Simulation summary

CuInSi2O6 (No. 146); GGA-PBEsol; volume of the conventional unit cell (hexagonal axes, Z = 3): 292.7 Å³
MnO (No. 160); HSE; volume of the conventional unit cell (hexagonal axes, 6 atoms): 79.27 Å³